Computed values

r2SCAN predicts that V5As4 (I4/m) (remark: the magnetic order is undecided) has a magnetic moment per atom of 0.00 Bohr magnetons per atom.